Calculated properties

Task: estimate the r2SCAN result for CuPd6Sc5 (Immm).
Answer: mean Bader charge (Sc) 1.61 e, mean Bader charge (Pd) -1.32 e and mean Bader charge (Cu) -0.09 e

Q: What does r²SCAN with HSE06 band edges give for terbium substituting for calcium in CaS4Y2 (Pnma) (defect formation energy minimized over growth conditions) (remark: further charges may be stable)?
A: The formation energy with Fermi level in mid gap is -1.21 eV.

Task: estimate the r2SCAN result for RuOsP8 (P-31c).
Answer: energy of formation -0.28 eV per atom

Task: estimate the r²SCAN+rVV10 result for La4AgSe2S (P2/m).
Answer: volume 28.0 Å³ per atom

Task: estimate the r²SCAN+rVV10 shifted to the HSE06 gap result for Cl3I2Np (Imm2).
Answer: refractive index at 589 nm (along a) 1.76, refractive index at 589 nm (along b) 3.01 and refractive index at 589 nm (along c) 2.53

Task: estimate the PBEsol result for MnAl (Pm-3m).
Answer: lattice constant a 2.914 Å, density 5.496 g/cm³, mean distance to the nearest neighbour 2.524 Å and mean distance from Al to its 8 nearest neighbours 2.524 Å
When MnAl (Pm-3m) is measured, a = 2.98 Å (CsCl type). When MnAl (τ (L1_0), P4/mmm) is measured, the density is 5.2 g/cm³.

Task: estimate the r2SCAN result for IrSiZr (P-62m).
Answer: reflectance (450 nm) 47 %, reflectance (550 nm) 52 %, reflectance (633 nm) 51 % and reflectance (650 nm) 51 %

Q: What does r²SCAN+rVV10 with HSE06 band edges give for the Si2N2O(010)/CdTe(100) heterojunction?
A: The valence offset (film less substrate) is -1.60 eV and the conduction offset (film less substrate) is 3.76 eV.

Q: What does r2SCAN give for La2Pt8Si (Amm2)?
A: The plasma frequency is 3.85 eV, the rms Fermi velocity is 5.13 ×10⁵ m/s, the resistivity times mean free path is 17.8 ×10⁻¹⁶ Ω m², the lowest plasma frequency is 3.04 eV, the highest plasma frequency is 4.64 eV and the resistivity times mean free path along best axis is 12.4 ×10⁻¹⁶ Ω m².

Q: What does r²SCAN+rVV10 give for ordered Sr0.5Ca0.5S (R-3m)?
A: The gap slope with pressure is -37.8 meV/GPa, the computed gap slope with log volume is 2.21 eV, the computed least direct gap slope with log volume is 1.82 eV and the hydrostatic bulk modulus is 58.4 GPa.

Q: What does r²SCAN+rVV10 give for W5Si3(110) on top of TaSb2(10-1)?
A: The work of separation is 2.03 J/m², the shortest distance across is 2.50 Å and the contact potential is -0.25 eV.

Task: estimate the r²SCAN+rVV10 result for NaTc12Br25 (P-1).
Answer: elastic constant (C11) 29.7 GPa, elastic constant (C12) 7.4 GPa, elastic constant (C13) 8.8 GPa, elastic constant (C22) 29.0 GPa, elastic constant (C23) 13.9 GPa and elastic constant (C33) 21.3 GPa

Q: What does r2SCAN give for Co17Th2 (R-3m)?
A: The field gradient Vzz (Th) is 11.5 ×10²¹ V/m², the field gradient's asymmetry (Th) is 0.00, the quadrupole coupling size (Th) is 867 MHz and the highest NQR line (Th) is 260 MHz.

Task: estimate the r2SCAN result for AlO9V3 (C2/c).
Answer: gap slope with pressure 5.5 meV/GPa, computed gap slope with log volume -0.27 eV, computed least direct gap slope with log volume -0.12 eV and hydrostatic bulk modulus 48.3 GPa

Task: estimate the HSE06 result for Ca2O3Rh (Immm).
Answer: computed gap of one spin 2.41 eV

Q: What does r²SCAN with HSE06 band edges give for carbon substituting for oxygen in calcium peroxide (C2/c) (at the chemical potentials of the host's decomposition phases) (remark: further charges may be stable)?
A: The formation energy with Fermi level at valence band top (charge +2) is 4.12 eV, the formation energy with Fermi level at valence band top (charge +1) is 5.33 eV and the formation energy with Fermi level at valence band top (charge 0) is 6.13 eV.